First-principles data

PET-MAD (a learned potential that was trained on r2SCAN), at its own relaxed structure and not DFT's gives LaAu (space group #62) a formation energy of -0.88 eV per atom. r²SCAN gives Y₃NiIn₂Ga₃ (space group #189) a permittivity at 633 nm (ε1) of 3.4 and a permittivity at 633 nm (ε2) of 19. r²SCAN gives CuInSiTe3Se (space group P1) a density of 5.437 g/cm³, a mean distance to the nearest neighbour of 2.485 Å, a lattice constant a of 5.840 Å, a lattice constant b of 5.869 Å, a lattice constant c of 7.200 Å and a mean distance from the Si site to its 4 nearest neighbours of 2.487 Å. DFT-LDA predicts that Ga₃Al₂AsBi₄ (space group #44) has a volume of 29.5 Å³ per atom. HSE predicts that Rb₂PbO₂ (space group #2) has a calculated band gap of 2.71 eV. HSE gives a (011)-oriented surface of AgGaTeSe (space group #24) (top layer Se, then Ga, from the bulk band edges) a surface ionization energy of 5.79 eV. r2SCAN with HSE06 band edges predicts that a vacant Sm site in Li₃SmSb₂ (space group #164) (remark: further charges may be stable; 4f levels left out) has a transition level above valence band (0/-1) of 0.00 eV, a transition level below conduction band (0/-1) of 0.07 eV, a transition level above valence band (-1/-2) of 0.02 eV, a transition level below conduction band (-1/-2) of 0.06 eV, a transition level above valence band (-2/-3) of 0.04 eV and a transition level below conduction band (-2/-3) of 0.03 eV. r²SCAN predicts that a neutral Zn antisite on the Mg site (4-fold site) in Mg₂Zn₄S₅Te (space group #143) (36-atom cell, from the pure elements) has a formation energy of 1.41 eV.